Simulation summary

cubic Mg₆TiO₈ (space group Fm3̄m) | r²SCAN shifted to the HSE06 gap | long-wavelength refractive index: 1.79 | high-frequency dielectric constant: 3.22 | n(589 nm): 1.82 | Abbe no.: 42 | photon energy hν at the 1 per micron onset of direct absorption: 5.51 eV | calculated offset of the absorption onset above the band gap: 0.04 eV
tetragonal MnAg₄Au₄ (space group I4/mmm) | r2SCAN | volume per atom: 17.2 Å^3/atom
Heusler MnIr₂Ga, Fe replacing Mn (Fe_Mn), 1 of 8 replaced | PBEsol+DMFT | maximum long-time d-shell magnetic moment in the paramagnetic phase: 3.750 Bohr magnetons | maximum short-time (τ = 0) d-shell moment: 3.886 Bohr magnetons
Ti6CrTe (space group Pm-3), double counting: fixed, bands: pbesol, kelvin: 600 | PBEsol+DMFT at 600 K with a fixed double counting | magnetic-ion contribution to the states at the poorer edge of the DMFT gap (0 if there is no gap or a wide band sets it): 0.00 %
monoclinic Y₂CoMnCSi₂ (space group Cm) | SevenNet-0 (machine-learned potential) (remark: without LO-TO splitting) | top zone-centre optical mode: 880 1/cm
tetragonal Ta₂Au₃ (space group I4/mmm), uniaxial ε_[100] = +2%, ε_⊥ = 0 | r2SCAN | density of electronic states g(E) within roughly 0.2 eV on either side of the Fermi level: 0.577 states/eV per atom | axial stress under uniaxial loading (tensile positive): 5.744 GPa
orthorhombic Li₂RuTeO₆ (space group Pnn2) | r2SCAN | nearest-neighbour Li–O distance: 1.92 Å | nearest-neighbour Te–O distance: 1.94 Å | nearest-neighbour Ru–O distance: 1.99 Å
α-tin difluoride (space group C2/c) | r2SCAN | electron DOS effective mass: 1.2 m_e | effective DOS N_c (T = 300 K): 3.2e+19 per cm³ | splitting between the lowest and second-lowest conduction bands: 0.35 eV | m_h: 1.2 m_e | hole density-of-states effective mass: 1.5 m_e | effective density of states in the valence band at 300 K: 4.8e+19 per cm³
CuNbO₃(110) with a TaN(101̄0) [P6̄m2] overlayer | r²SCAN+rVV10 | minimum interfacial distance: 1.96 Å | interface dipole barrier: -0.11 eV
Ni3(AsO4)2 (space group Cmce) | r²SCAN+U | phonon mean free path at 50% cumulative lattice thermal conductivity at 300 K (BTE, r2SCAN+U): 80.0 nm | r2SCAN+U BTE 4ph share of heat-carrying phonon scattering at T = 300 K: 2.9 %
orthorhombic NiRuTaO₆ (space group Cmmm) | HSE06 | formation energy from the elements: -1.83 eV per atom
cubic ScZr₃O (space group Pm3̄m) | r2SCAN (remark: metallic, and in good metals electrons carry most of the heat) | electron thermal conductivity k_e at 300 K (WF law): 15 W/m-K | K/μ: 1.95 | longitudinal wave speed c_L: 5.85 km s⁻¹ | transverse sound velocity: 3.23 km s⁻¹ | Debye velocity: 3.60 km s⁻¹ | θ_Debye: 403 K | minimum lattice thermal conductivity: 0.97 W/m-K
tetragonal ordered NaIn₀.₅Al₀.₅Se₂ (space group I4̄) | PBEsol | C13: 25.06 GPa | C33: 21.79 GPa | C44: 14.47 GPa | ν (Hill average): 0.362 | polycrystalline longitudinal elastic wave velocity v_l: 3.129 km s⁻¹ | polycrystalline transverse sound velocity: 1.453 km s⁻¹
monoclinic BeZn₃SeTe₃ (space group Cm), (010) face, 8.3 Å thin film | HSE06 | CBM depth below vacuum: 3.01 eV
monoclinic Cs₂In₂As₂O (space group C2/m), (010) face, 4.3 Å thin film | HSEsol | E_vac − E_VBM: 2.94 eV
LaTiTaO6 (space group C2), electrons | r²SCAN + spin-orbit coupling (remark: The electrons are so heavy that they may hop rather than move in bands, which the calculation assumes) | maximum power factor divided by relaxation time at 300 K: 7.1 ×10¹⁰ W/(m K² s) | maximum power factor divided by relaxation time at 600 K: 8.4 ×10¹⁰ W/(m K² s) | maximum power factor divided by relaxation time at 900 K: 7.8 ×10¹⁰ W/(m K² s)